Within r2SCAN+U, lithium manganese plutonium oxide (LiMnPuO6) [P-31c, trigonal] is found to have a magnitude of ms(Mn) with SOC of 2.55 μB, a magnitude of ms(Pu) with SOC of 1.24 μB and a total spin magnetic moment with spin-orbit coupling of 3.95 μB per formula unit.
strontium cobalt tungsten oxide (Sr3Co2WO9) [C2/m, monoclinic] was studied in r2SCAN+U, where its magnitude of ms(Co) with SOC equals 2.91 μB, its magnitude of ms(O) with SOC equals 0.08 μB and its total spin magnetic moment with spin-orbit coupling equals 4.00 μB per formula unit.
the Ti-Rh-Ir-In compound TiRhIrIn [F-43m, cubic] was studied in r2SCAN, where its magnitude of ms(Rh) with SOC equals 0.45 μB, its magnitude of ms(Ir) with SOC equals 0.23 μB and its total spin magnetic moment with spin-orbit coupling equals 0.81 μB per formula unit.
Within r2SCAN, RbCoPaS3 [Cmcm] is found to have a magnitude of ms(Co) with SOC of 1.71 μB, a magnitude of ms(Pa) with SOC of 0.52 μB and a total spin magnetic moment with spin-orbit coupling of 1.03 μB per formula unit.
Cs3Na2UCl9 [P-3m1] was studied in r2SCAN+U, where its magnitude of ms(U) with SOC equals 1.76 μB and its total spin magnetic moment with spin-orbit coupling equals 1.89 μB per formula unit.
Tl2MnCl4 [P21/m] was studied in r2SCAN+U+rVV10, where its magnitude of ms(Mn) with SOC equals 4.28 μB.
cesium neptunium chloride (Cs3Np2Cl9) [R-3c, rhombohedral] was studied in r2SCAN+U, where its magnitude of ms(Np) with SOC equals 3.51 μB.
Rb3Mg2USe6 [C2/m] was studied in r2SCAN+rVV10, where its magnitude of ms(U) with SOC equals 1.23 μB.
Within r2SCAN+U, MnPtCr2O8 [Cmmm] is found to have a magnitude of ms(Mn) with SOC of 2.44 μB, a magnitude of ms(Pt) with SOC of 0.15 μB, a magnitude of ms(Cr) with SOC of 1.99 μB, a magnitude of ms(O) with SOC of 0.10 μB and a total spin magnetic moment with spin-orbit coupling of 1.03 μB per formula unit.
tantalum chromium carbide (Ta2Cr2C3) [C2/m, monoclinic] was studied in r2SCAN, where its magnitude of ms(Cr) with SOC equals 1.32 μB.
Within r2SCAN, calcium plutonium sulfide (Ca5PuS6) [C2/m, monoclinic] is found to have a magnitude of ms(Pu) with SOC of 4.91 μB and a total spin magnetic moment with spin-orbit coupling of 5.58 μB per formula unit.
europium tantalum nitride (Eu2TaN3) [Cmc21, orthorhombic] was studied in r2SCAN, where its magnitude of ms(Eu) with SOC equals 6.57 μB and its total spin magnetic moment with spin-orbit coupling equals 13.95 μB per formula unit.
Within r2SCAN+U, Rb2U3MoO12 [C2/m] is found to have a magnitude of ms(Mo) with SOC of 1.03 μB and a total spin magnetic moment with spin-orbit coupling of 1.98 μB per formula unit.
Within r2SCAN, the Rh-Pt-Ga compound RhPt6Ga [Fmmm, orthorhombic] is found to have a magnitude of ms(Rh) with SOC of 0.00 μB and a total spin magnetic moment with spin-orbit coupling of 0.00 μB per formula unit.
Within r2SCAN, Sr2ScPuO6 [P21/c] is found to have a magnitude of ms(Pu) with SOC of 2.54 μB and a total spin magnetic moment with spin-orbit coupling of 2.83 μB per formula unit.
Within r2SCAN, H2Np2PSe [P-3m1, trigonal] is found to have a magnitude of ms(Np) with SOC of 2.86 μB, a magnitude of ms(P) with SOC of 0.15 μB and a total spin magnetic moment with spin-orbit coupling of 6.72 μB per formula unit.
Within r2SCAN+U, yttrium bismuth iron oxide (YBi2FeO6) [R3, rhombohedral] is found to have a magnitude of ms(Fe) with SOC of 3.98 μB.
Within r2SCAN+rVV10, K2LiPuCl6 [P21/c] is found to have a magnitude of ms(Pu) with SOC of 4.53 μB and a total spin magnetic moment with spin-orbit coupling of 4.85 μB per formula unit.
Within r2SCAN+U, FeLaO6Po [P-31c, trigonal] is found to have a magnitude of ms(Fe) with SOC of 4.02 μB.
cobalt vanadium telluride (CoV2Te6) [C2/m, monoclinic] was studied in r2SCAN+rVV10, where its magnitude of ms(V) with SOC equals 1.63 μB.
Within r2SCAN+U+rVV10, Cl6I2Mn3Na2 [R-3m, rhombohedral] is found to have a magnitude of ms(Mn) with SOC of 4.51 μB.
HfTi2InB [P4/mmm] was studied in r2SCAN, where its magnitude of ms(Ti) with SOC equals 0.29 μB.
thallium copper scandium chloride (TlCuScCl6) [C2, monoclinic] was studied in r2SCAN+U+rVV10, where its magnitude of ms(Cu) with SOC equals 0.59 μB.
Within r2SCAN+U, Pu(PO4)F [Pnma] is found to have a magnitude of ms(Pu) with SOC of 3.38 μB and a total spin magnetic moment with spin-orbit coupling of 3.85 μB per formula unit.